Simulation summary

| formula | symmetry | system | theory | remark | result |
|---|---|---|---|---|---|
| MgZnS₂ | P4̄m2 | neutral sulfur-site vacancy, in the sulfur-rich limit | r²SCAN | - | unrelaxed formation energy E_f 4.74 eV; change in total magnetization 0.0 μB |
| nevskite (bismuth monoselenide) | P3̄m1 | neutral selenium-site vacancy, 2d position, fractional coordinates 1/3, 2/3, 0.06, selenium-rich environment | r²SCAN+rVV10 | - | unrelaxed formation energy E_f 2.10 eV |
| In(TeO₃)Cl | P2₁/c | neutral oxygen-site vacancy, Wyckoff 4e, x = 0.18, y = 0.55, z = 0.75, oxygen-rich growth conditions | r²SCAN+rVV10 | - | unrelaxed formation energy E_f 3.75 eV; change in total magnetization 0.0 μB |
| allabogdanite (Fe2P) | Pnma | neutral Fe vacancy, site 4c at 0.02 0.25 0.16, Fe-rich | r²SCAN | - | unrelaxed formation energy E_f 1.11 eV; change in total magnetization -2.4 μB |
| YbHgSn | P63mc | neutral Sn vacancy, Sn-rich | r²SCAN | - | unrelaxed formation energy E_f 1.77 eV; change in total magnetization 0.0 μB |
| rutile MoO2 | P42/mnm | neutral Mo vacancy, Mo-rich | r²SCAN+U | - | unrelaxed formation energy E_f 8.47 eV; change in total magnetization -6 μB |
| lanthanum aluminum germanide | I4₁md | neutral germanium-site vacancy, in the germanium-rich limit | r²SCAN | ends as Al on Ge's site beside a vacancy of Al | unrelaxed formation energy E_f 2.62 eV |
| SrCaO₂ | R3̄m | neutral strontium-site vacancy, in the strontium-rich limit | r²SCAN | - | unrelaxed formation energy E_f 8.98 eV; change in total magnetization 1.8 μB |